Simulation summary

Formula, Symmetry, System, Functional, Remark, Result
rhombohedral NaAgCaPbCl6, R3, -, vdW-DF3-opt1, -, calculated band gap E_g 3.52 eV
hexagonal ScCuSi, P-62m, "point defect Vac_Sc^{×}, Sc-rich chemical potentials", r²SCAN, -, formation energy before geometry optimization 3.86 eV; net magnetic moment change Δμ 0.0 μB
amorphous Si66Al34 oxynitride with 65% N, -, -, r2SCAN+rVV10, a learned potential made the glass, k_min(300 K) in the Cahill-Pohl model 1.5 W m-1 K-1; Cahill-Pohl minimum thermal conductivity at high temperature 2.2 W m-1 K-1; longitudinal sound velocity v_l 9.04 km/s; shear wave velocity 5.18 km/s
orthorhombic LuWN3, Pnma, -, r²SCAN, -, modulus of elasticity in shear 156 GPa; Young's modulus E 392 GPa